Calculated properties

At the vdW-DF2 level, PdGe₂ (Cmce, #64) (at the lattice parameters of CoGe₂) shows a theoretical bandgap of 0.00 eV.
According to DFT (r2SCAN), SrLaN₂ (C2/m, #12) has a plasma frequency of 1.18 eV, a root-mean-square Fermi velocity of 2.24 ×10⁵ m/s, an electrical resistivity times electron MFP of 85.7 ×10⁻¹⁶ Ω m², a smallest intraband plasma frequency of 0.78 eV, a max. plasma freq. of 1.54 eV and a product of bulk resistivity and mean free path (ρ_0λ) along the optimal axis of 50.2 ×10⁻¹⁶ Ω m².
According to r2SCAN+U, BaEu2CoO5 (Immm) has a K_0 of 131 GPa.
According to DFT (r2SCAN), Ta₄Mo (I4/m, #87) has an unscreened intraband plasma energy of 6.12 eV, a minimum unscreened plasma energy over polarizations of 5.47 eV, a lowest volume plasmon energy E_p of 9.72 eV, a plasmonic figure of merit −ε′/ε″ at 633 nm of 0.02, a solar energy absorption of an opaque layer of 36 % and a T_lum (film thickness 10 nm) of 25 %.